Computed values

* FeCoNi3 (space group I4mm): EAM (force field) unit cell volume (10 atoms) 110.8 Å³, volume per atom 11.08 Å³